## PmAg₅Zn [P4₂/mmc, tetragonal]
DFT-PBEsol results
crystal density: 9.62 g/cm3
D(EF): 0.42 per eV per atom

## Cs2NaInF6 [Fm-3m]
r2SCAN+rVV10 results
net magnetization: 0.00 μB per atom

## InSbO₄ [P4̄2₁m, tetragonal]
optB86b-vdW results
computed bandgap: 0.57 eV

## (101̄1) YIr₃B₂ surface [P6/mmm, hexagonal]
DFT-r2SCAN results
surface energy σ: 1.97 J/m²

## AuOBr [P2₁/c, monoclinic]
r2SCAN+rVV10 results
net magnetization: 0.00 μB per atom

## InGaO₃ II, +0.8% strain applied along the [0001] axis
PET-OMat-S (machine-learned potential) results
minimum optical phonon frequency ω_min at the Γ point (imaginary modes negative): 80.54 cm⁻¹
direction-averaged lattice contribution to the thermal conductivity at 300 K: 16.40 W/mK
lattice thermal conductivity perpendicular to the c axis at 300 K: 18.07 W/mK
lattice thermal conductivity κL along c at 300 K: 13.07 W/mK
direction-averaged lattice contribution to the thermal conductivity at 300 K with every element isotopically pure: 16.47 W/mK

## MoWSi4 [Cmmm]
DFT-PBE results
remark: doubtful: it includes the strain energy of another functional's geometry
ΔEf: -0.43 eV atom⁻¹

## rhombohedral AgBiSe₂
r2SCAN, of the electrons alone, at long wavelengths results
birefringence δ: 0.459
real part of the refractive index: 4.376

## ordered CdSe₀.₃₇₅Te₀.₆₂₅ [Pm, monoclinic], Pm ordered phase, 46% dissimilar pairs
DFT-HSE06 results
computed bandgap: 1.15 eV

## CsAs₄F₁₃ [I4̄, tetragonal], neutral F vacancy defect (site 4 of 4), 36-site supercell, all Δμ = 0 relative to the elemental phases
r2SCAN+D3(BJ) results
remark: doubtful: it includes the strain energy of another functional's geometry
ΔEf: 4.59 eV

## AgS2 [Pa-3]
isotropic Eliashberg theory in PBEsol results
superconducting Tc within the isotropic approximation to Eliashberg theory: 2.8 K

## ordered W₀.₇₅Mo₀.₂₅S₂, 2D sheet, uniaxial strain of +2% in the sheet plane, transverse to the shortest primitive vector
Stillinger-Weber (force field) results
strain energy: 4.007 meV atom⁻¹
uniaxial membrane stress (negative in compression): 2.255 N/m

## ordered Hf₀.₅Ti₀.₅N [P4/mmm, tetragonal], m/n superlattice, m = 1, n = 1
DFT-PBEsol results
mean atomic volume: 10.5 Å³/atom

## Mg2SiO4 [Fddd]
DFT-r2SCAN results
computed smallest direct band-gap energy Eg,dir: 5.15 eV
measured: Mg2SiO4 (forsterite, Pnma): band gap 8.8 eV

## Na₅(N₃)Cl₄ [C2/m, monoclinic]
DFT-r2SCAN results
mean atomic volume: 19.8 Å³/atom

## ScHf₃Te₂ [C2/m, monoclinic]
r2SCAN+rVV10 results
mean atomic volume: 24.5 Å³/atom

## BiIrTe [Pmn2₁, orthorhombic]
DFT-PBEsol results
crystal density: 12.13 g/cm3
D(EF): 0.17 per eV per atom
measured: BiIrTe (pyrite-type derivative): density 12.79 g/cm³ (298 K, X-ray density)

## YAlN₂ [P3m1, trigonal], (0001) plane strained biaxially by -3%
PBEsol+SOC results
computed bandgap: 1.71 eV

## LiV₂F₅ [Imm2, orthorhombic]
r2SCAN+U results
net magnetization: 0.00 μB per atom

## cubic Na₃PS₄, under uniaxial strain of +4.5% in the [111] direction, other dimensions fixed
DFT-PBEsol results
static relative permittivity: 14.3

## Ba4PdF10 [I4/m], no spin
DFT-HSE06 results
mean atomic volume: 18.4 Å³/atom

## NiPS4 [P-1]
DFT-r2SCAN results
net magnetization: 0.00 μB per atom

## rock-salt SrS [Fm-3m], +4.5% biaxial strain in the (111) plane
DFT-r2SCAN results
computed minimum direct band gap: 3.308 eV
measured: unstrained SrS (NaCl structure, Fm-3m): smallest direct gap 4.83 eV (2 K, at X)

## 3R-MoSe₂ [R3m, rhombohedral], (0001) plane strained biaxially by +1.5%
GW (G₀W₀@PBEsol) results
computed minimum direct band gap: 1.815 eV
measured: unstrained MoSe2 (P63/mmc): smallest direct gap 1.55 eV (single crystal, 300 K, A exciton transition energy, exciton binding not added, piezoreflectance)

## Hf2Pd [I4/mmm], +0.5% biaxial strain in the (001) plane
DFT-PBEsol results
minimum optical phonon frequency ω_min at the Γ point (imaginary modes negative): 115.6 cm⁻¹
phonon-induced electrical resistivity parallel to the basal plane at 300 K: 14.73 uOhm cm
c-axis electron-phonon resistivity at 300 K: 16.69 uOhm cm
e-ph coupling constant: 0.319
electron mean free path (EMFP) at 300 K: 8.937 nm

## MgB₂C₂ [P3̄m1, trigonal]
PBE+D3 results
computed bandgap: 2.12 eV

## ordered Cs₀.₅K₀.₅PbF₃ [P4/mmm, tetragonal]
DFT-PBE results
crystal density: 5.02 g/cm3
E_compound − E_competing phases: 44 meV atom⁻¹
E_coh: 3.91 eV atom⁻¹

## hexagonal BaBr₂
an estimate of Eu²⁺'s light (r2SCAN+U ΔSCF and a learned potential's force constants, scaled to measurement) results
estimated energy of the Eu(II) 5d → 4f emission transition: 3.04 eV

## ErGa₂ [P6/mmm, hexagonal]
DFT-r2SCAN results
r2SCAN full-QHA average linear CTE at 300 K: 13.9 10⁻⁶/K
degree of cancellation of the positive thermal expansivity contribution by negative-γ phonon modes at T = 300 K (r2SCAN meta-GGA): 0.0 %
adiabatic compression heating coefficient at 300 K calculated with the r²SCAN functional: 5.9 K/GPa

## Ba₂TiSnO₆ [Fm3̄m, cubic]
r2SCAN+rVV10 results
electron DOS mass: 9.57 m0
effective electron mass mn* in the direction of lowest mass: 3.58 m0
heaviest principal electron mass: 3.58 m0
splitting between the lowest and next conduction bands at the conduction band minimum: 0.08 eV
DOS effective mass md* for holes: 6.45 m0
minimum eigenvalue of the hole effective-mass tensor: 1.90 m0

## Pd3Se2S4 [C2/c]
DFT-r2SCAN results
crystal density: 4.93 g/cm3
E_compound − E_competing phases: 23 meV atom⁻¹
E_coh: 3.56 eV atom⁻¹

## ordered Hg₀.₅Zn₀.₅S [I4̄2d, tetragonal]
DFT-HSE06 results
computed bandgap: 1.66 eV